With SevenNet-0 (machine-learned potential), we obtain for the tantalum vanadium carbide TaVC (P31m) a cell volume (Z = 3) of 114.4 Å³.
With LAK, we obtain for LaAlCl6 (Fm-3m) a conventional cell volume (Z = 4) of 1066 Å³.